Simulation summary

W₂TiMoSe₈ [Pmm2], [010], [100] shear strain component = +1.5% by GFN1-xTB (tight binding) (remark: doubtful: it relaxed to a cell whose proportions differ from the given one's by over 8%) -> lowest Γ-point phonon frequency excluding acoustic modes (imaginary reported as negative) 15.77 1/cm